Calculations on KMnO2 in C2/m with r2SCAN+rVV10 yield a volumetric mass density of 4.10 g/cm^3, a ΔE vs. competing phases of 18 meV atom⁻¹ and an E_coh of 4.54 eV atom⁻¹.
With r2SCAN meta-GGA, we obtain for K2SnSe3 in #2 a volumetric mass density of 3.55 g/cm^3, a ΔE vs. competing phases of -9 meV atom⁻¹ and an E_coh of 3.14 eV atom⁻¹. Experiment gives it a density of 3.53 g/cm³ (triclinic, single crystal, calculated from X-ray cell).